crystal & symmetry & case & theory & result \\
\hline
Pb$_{3}$CdSe$_{4}$ & C2/m, No. 12 & -0.75% (010) biaxial strain & GFN1-xTB (tight binding) & E(ε) − E(0) 0.989 meV/atom; average of the two in-plane principal stresses (tension taken as positive) -0.863 GPa \\
tetragonal YOF & P4/nmm, No. 129 & C substitutional on O & HSE06 & (+4/+2) charge transition level above the VBM 2.86 eV; (+4/+2) charge transition level below the CBM 3.77 eV; (+2/+1) charge transition level above the VBM 3.08 eV; (+2/+1) charge transition level below the CBM 3.56 eV; (−1/−2) charge transition level above the VBM 3.98 eV; (−1/−2) charge transition level below the CBM 2.66 eV \\